First-principles data

At the DFT-PBEsol level, Y2MgTe2 (P4/nmm, #129) shows a net moment of 0.00 μB/formula unit.

At the DFT-r2SCAN level, LuCu2O4 (I41/a) shows a total spin moment of 0.00 μB per formula unit.

At the DFT-r2SCAN level, rubidium beryllium phosphate (RbBePO4) (F-43m, #216) shows a total spin moment per formula unit of 0.00 μB.

At the PBE+D3(BJ) level, V2SSe2 (P-3m1, #164) (remark: another spin order may be lower) shows a magnetic moment per formula unit of 4.0 μB.

At the RPBE level, Fe6Sn3SiGe2 (P3m1, #156) (remark: another spin order may be lower) shows a total magnetic moment of 8.95 μB per formula unit.

According to DFT-r2SCAN, LuSn2NbO6 (R3m, #160) has a net magnetic moment of 0.00 μB/formula unit.

According to DFT-r2SCAN, BaAg2MnO6 (P1, #1) (remark: the magnetic order is undecided) has a net moment per formula unit of 1.0 μB.

According to r2SCAN+U+rVV10, MnH3P2O8 (P-1, #2) (remark: the magnetic order is undecided) has a total magnetic moment per formula unit of 4.00 μB.

According to r2SCAN+U, LiCoBr2F (P21/m) (remark: the magnetic order is undecided) has a magnetic moment of 1.5 μB per formula unit.

At the DFT-r2SCAN level, Au2MnAl (Fm-3m, #225) shows a net magnetic moment of 4.13 μB/formula unit.

At the DFT-r2SCAN level, Sc3V2Si3 (P63/mcm, #193) shows a net magnetic moment per formula unit of 0.00 μB.

At the r2SCAN+rVV10 level, CuAuSe (Cmcm, #63) shows a total magnetic moment per formula unit of 0.00 μB.

According to r2SCAN+rVV10, caesium tetraiodocadmate (Cs2CdI4) (C2221, #20) has a magnetic moment of 0.00 μB/formula unit.

According to DFT-PBEsol, CrTi5HfN7 (R3m, #160) (remark: another spin order may be lower) has a total spin moment per formula unit of 2.08 μB.

At the DFT-r2SCAN level, Zr2SiAsS2 (P-4m2, #115) shows a total spin moment of 0.00 μB/formula unit.

According to DFT-PBEsol, MnRhPtIn (F-43m, #216) (remark: another spin order may be lower) has a total magnetic moment of 4.60 μB/formula unit.

At the r2SCAN+rVV10 level, Ca4NH5 (Immm, #71) shows a total magnetic moment per formula unit of 0.00 μB.

According to BLYP, molybdenum(II) iodide (MoI2) (Cmce, #64) (remark: it relaxed far from the starting structure) has a total spin moment of 0.00 μB per formula unit.

At the r2SCAN+U level, Cs3Mg3TaW3O16 (R3c, #161) shows a net magnetic moment of 0.00 μB/formula unit.

At the DFT-r2SCAN level, Ba5Ca3Nb9O27 (Cmm2, #35) shows a total spin moment of 0.00 μB per formula unit.

According to mBJ, LaMnSbO6 (P312, #149) (remark: other calculations of this phase find no net moment) has a total magnetic moment per formula unit of 3.00 μB.

At the DFT-r2SCAN level, PbCu2F6 (C2) shows a magnetic moment of 0.00 μB/formula unit.

At the AM05 level, FeAlGe (Pnma, #62) (remark: another spin order may be lower) shows a total spin moment per formula unit of 0.99 μB.

At the DFT-r2SCAN level, Co3ZnGa3 (I4mm, #107) (remark: the magnetic order is undecided) shows a total spin moment of 0.00 μB per formula unit.

According to r2SCAN+rVV10, CdC6O4N2H2 (P21/c, #14) has a total magnetic moment per formula unit of 0.00 μB.

At the DFT-r2SCAN level, LaFe9Si4 (I4/mcm, #140) shows a magnetic moment per formula unit of 21.69 μB.

According to PBE+U, AuCoPO4 (Cmcm, #63) has a net moment of 0.00 μB per formula unit.

According to DD-RSH-CAM, TlNiGaF6 (P312, #149) (remark: another spin order may be lower) has a net magnetic moment of 2.00 μB per formula unit.

At the DFT-r2SCAN level, CeMn2Ge2 (I4/mmm, #139) shows a net moment of 0.00 μB per formula unit.

According to r2SCAN+U, Zn4Cr3W(P2O7)4 (P1) (remark: the magnetic order is undecided) has a magnetic moment of 8.00 μB/formula unit.

At the r2SCAN+U+rVV10 level, Ga2MoO6 (P42/mnm, #136) shows a magnetic moment of 0.00 μB/formula unit.

At the DFT-r2SCAN level, BaLa2BeO5 (I4/mcm, #140) shows a magnetic moment of 0.00 μB/formula unit.